Computed values

[r2SCAN with HSE06 band edges] CaB4S7 (Pmn2_1, orthorhombic), Li_Ca, in the growth environment that most promotes this defect (remark: further charges may be stable): defect formation energy at the valence band maximum (q = 0) = 1.26 eV, defect formation energy at the valence band maximum (q = -1) = 1.85 eV
[r2SCAN with HSE06 band edges] Sr2CaO3 (P-3m1, trigonal), La_Sr, in the growth environment that most promotes this defect: defect formation energy at the valence band maximum (q = +1) = -3.96 eV, defect formation energy at the valence band maximum (q = 0) = 0.88 eV
[r2SCAN with HSE06 band edges] MgCdSi2P4 (I-4, tetragonal), Dy_Cd, in the growth environment that most promotes this defect: defect formation energy at the valence band maximum (q = +1) = 0.35 eV, defect formation energy at the valence band maximum (q = 0) = 2.35 eV, defect formation energy at the valence band maximum (q = -1) = 4.79 eV
[r2SCAN with HSE06 band edges] BaZn(CO3)F2 (P6_3/m, hexagonal), v_F, in the growth environment that most promotes this defect (remark: further charges may be stable): defect formation energy at the valence band maximum (q = +1) = -2.84 eV, defect formation energy at the valence band maximum (q = 0) = 2.29 eV, defect formation energy at the valence band maximum (q = -1) = 7.36 eV
[r2SCAN with HSE06 band edges] delafossite YCuO2 (R-3m, rhombohedral), v_Cu, in the growth environment that most promotes this defect (remark: further charges may be stable): defect formation energy at the valence band maximum (q = -1) = 2.48 eV
[r2SCAN+rVV10 with HSE06 band edges] Se2S (C2, monoclinic), v_S, in the growth environment that most promotes this defect (remark: From another starting structure this defect rearranged the whole cell, so a lower form exists, its energies are upper limits, and its levels may be wrong): defect formation energy at the valence band maximum (q = +2) = 1.17 eV, defect formation energy at the valence band maximum (q = +1) = 0.96 eV, defect formation energy at the valence band maximum (q = 0) = 1.15 eV, defect formation energy at the valence band maximum (q = -1) = 2.03 eV, defect formation energy at the valence band maximum (q = -2) = 3.46 eV
[r2SCAN with HSE06 band edges] MgBeSe2 (I-42d), Be on Mg's site, in the growth that favours it most: defect formation energy at the valence band maximum (q = +2) = 0.97 eV, defect formation energy at the valence band maximum (q = +1) = 0.25 eV, defect formation energy at the valence band maximum (q = 0) = 0.30 eV, defect formation energy at the valence band maximum (q = -2) = 7.79 eV
[r2SCAN with HSE06 band edges] aluminium nitride (AlN), v_N, in the growth environment that most promotes this defect: defect formation energy at the valence band maximum (q = -3) = 19.68 eV
[r2SCAN with HSE06 band edges] Y(CN2)F (P2_1/m, monoclinic), v_F, in equilibrium with the competing phases the host would decompose into: defect formation energy at the valence band maximum (q = +1) = -2.10 eV, defect formation energy at the valence band maximum (q = 0) = 1.65 eV, defect formation energy at the valence band maximum (q = -1) = 5.66 eV
[r2SCAN with HSE06 band edges] SrCaF4 (R-3m, rhombohedral), S_F, 6c site (0, 0, 0.13), most favorable growth conditions for this defect (remark: further charges may be stable): defect formation energy at the valence band maximum (q = +3) = -5.55 eV, defect formation energy at the valence band maximum (q = +2) = -3.51 eV, defect formation energy at the valence band maximum (q = 0) = 3.04 eV, defect formation energy at the valence band maximum (q = -1) = 7.89 eV
[r2SCAN with HSE06 band edges] BiGaIr2S6 (P2_1/m), iridium antisite on the bismuth site, growth conditions most conducive to defect formation (remark: further charges may be stable): defect formation energy at the valence band maximum (q = 0) = 1.61 eV, defect formation energy at the valence band maximum (q = -2) = 4.12 eV
[r2SCAN with HSE06 band edges] hexagonal yttrium sesquioxide (P-3m1, trigonal), Li_i, in the growth environment that most promotes this defect (remark: further charges may be stable): defect formation energy at the valence band maximum (q = +1) = -2.75 eV
[r2SCAN with HSE06 band edges] Mg2ZnSeS2 (Cmc21), S vacancy, in the growth that favours it most: defect formation energy at the valence band maximum (q = +2) = -1.48 eV, defect formation energy at the valence band maximum (q = +1) = 0.62 eV, defect formation energy at the valence band maximum (q = 0) = 2.32 eV, defect formation energy at the valence band maximum (q = -1) = 6.01 eV, defect formation energy at the valence band maximum (q = -2) = 10.20 eV
[r2SCAN+rVV10 with HSE06 band edges] BaS2 (C2/c), F on S's site, in the growth that favours it most (remark: further charges may be stable): defect formation energy at the valence band maximum (q = +1) = 0.79 eV, defect formation energy at the valence band maximum (q = -1) = 2.65 eV
[r2SCAN with HSE06 band edges] cubic strontium titanium trioxide (Pm-3m, cubic), N_O, in the growth environment that most promotes this defect (remark: The perfect crystal gains by a distortion that a defect or a carrier set off in another calculation, so it is probably unstable at 0 K, and these numbers are for the undistorted form): defect formation energy at the valence band maximum (q = +3) = -2.11 eV, defect formation energy at the valence band maximum (q = +2) = -1.02 eV, defect formation energy at the valence band maximum (q = 0) = 2.14 eV, defect formation energy at the valence band maximum (q = -1) = 3.55 eV
[r2SCAN+rVV10 with HSE06 band edges] WMoTe2Se2 (P-6m2), Re on Mo's site, in the growth that favours it most (remark: further charges may be stable): defect formation energy at the valence band maximum (q = +1) = -0.03 eV, defect formation energy at the valence band maximum (q = 0) = 1.00 eV
[r2SCAN+rVV10 with HSE06 band edges] Tb2SiCl2 (P-3m1, trigonal), S_Cl, in the growth environment that most promotes this defect: defect formation energy at the valence band maximum (q = 0) = 1.90 eV, defect formation energy at the valence band maximum (q = -1) = 1.93 eV
[r2SCAN+rVV10 with HSE06 band edges] Ba2GaGeN (P2_1/m, monoclinic), v_Ba, 2e position (0.19, 0.25, 0.38), grown under conditions most conducive to this defect: defect formation energy at the valence band maximum (q = +2) = 3.45 eV, defect formation energy at the valence band maximum (q = 0) = 3.08 eV, defect formation energy at the valence band maximum (q = -1) = 3.08 eV, defect formation energy at the valence band maximum (q = -2) = 3.10 eV
[r2SCAN with HSE06 band edges] BaPd2S4 (P2_1/m, monoclinic), N_S, 2e position (0.03, 0.25, 0.79), grown under conditions most conducive to this defect: defect formation energy at the valence band maximum (q = 0) = 3.02 eV, defect formation energy at the valence band maximum (q = -1) = 4.60 eV
[r2SCAN with HSE06 band edges] Ca2ZrO4 (Pbam, orthorhombic), Co_Zr, in the growth environment that most promotes this defect (remark: further charges may be stable): defect formation energy at the valence band maximum (q = 0) = 1.53 eV, defect formation energy at the valence band maximum (q = -1) = 3.39 eV, defect formation energy at the valence band maximum (q = -2) = 6.51 eV, defect formation energy at the valence band maximum (q = -3) = 11.91 eV
[r2SCAN+rVV10 with HSE06 band edges] Li3TlTiS4 (P-43m, cubic), Ti_Li, in the growth environment that most promotes this defect: defect formation energy at the valence band maximum (q = +3) = -1.64 eV, defect formation energy at the valence band maximum (q = +2) = -1.39 eV, defect formation energy at the valence band maximum (q = +1) = -0.49 eV, defect formation energy at the valence band maximum (q = 0) = 2.12 eV, defect formation energy at the valence band maximum (q = -1) = 5.42 eV
[r2SCAN with HSE06 band edges] SrCF (C2/m, monoclinic), S_F, in the growth environment that most promotes this defect: defect formation energy at the valence band maximum (q = +3) = -0.32 eV, defect formation energy at the valence band maximum (q = +2) = 0.78 eV, defect formation energy at the valence band maximum (q = +1) = 0.88 eV, defect formation energy at the valence band maximum (q = 0) = 4.62 eV, defect formation energy at the valence band maximum (q = -1) = 6.57 eV
[r2SCAN with HSE06 band edges] thorium oxide selenide (ThOSe) (P4/nmm, tetragonal), v_Th, in the growth environment that most promotes this defect (remark: further charges may be stable): defect formation energy at the valence band maximum (q = +2) = 3.46 eV, defect formation energy at the valence band maximum (q = 0) = 3.38 eV, defect formation energy at the valence band maximum (q = -2) = 4.53 eV, defect formation energy at the valence band maximum (q = -4) = 5.52 eV
[r2SCAN with HSE06 band edges] wurtzite-stannite CZGeS (Pmn2_1, orthorhombic), Ge_Zn, in the growth environment that most promotes this defect (remark: further charges may be stable): defect formation energy at the valence band maximum (q = +2) = 0.16 eV, defect formation energy at the valence band maximum (q = +1) = 0.49 eV, defect formation energy at the valence band maximum (q = 0) = 1.01 eV